DFT results

formula	space group	functional	result
BaSr2Te3	P-3m1	r2SCAN+rVV10	Ba RMS displacement per axis at 298 K 0.108 angstrom; Sr RMS displacement per axis at 298 K 0.109 angstrom; Te RMS displacement per axis at 298 K 0.107 angstrom
(NH4)2S5	P2_1/c	r2SCAN+rVV10	valence-band hole effective mass at an angle of 10° to a 1.1 m₀; hole mass along the b-axis 7.3 m₀; hole effective mass at 10° from the c* axis 12 m₀
Ca2GaBr	P2_1/m	r2SCAN+rVV10	(ρλ)_max (worst transport axis) 551 ×10⁻¹⁶ Ω m²
R-3m NaHF2(01-12) on Ia-3d Y3Al5O12(110)	-	r2SCAN+rVV10	d_min (film–substrate) 0.964 angstrom